compound & space group & method & result \\
\hline
AlInAs$_{2}$(112) [P$\bar{4}$m2] [zincblende (110)] deposited on germanium(110) [Fd$\bar{3}$m], lattice match 2 & - & r2SCAN+rVV10 & interfacial work of separation 1.99 J/m²; minimum atom–atom separation across the interface 2.45 Å; interface dipole barrier -0.29 eV \\
tetragonal B$_{4}$CrV & I$\bar{4}$m2, No. 119 & DFT-r2SCAN & DOS at E$_{F}$ 0.32 per eV per atom \\
Sr5P3F & P63/mcm & r2SCAN+rVV10 & energy offset between the first and second valence bands 0.97 eV \\
tetragonal CoGeMn & P4/nmm, No. 129 & DFT-r2SCAN & partial DOS of Mn 3d states at E$_{F}$ per eV and Mn atom 0.49; partial DOS of Co 3d states at E$_{F}$ per eV and Co atom 0.48; partial DOS of Ge 4s states at E$_{F}$ per eV and Ge atom 0.027; partial DOS of Ge 4p states at E$_{F}$ per eV and Ge atom 0.27 \\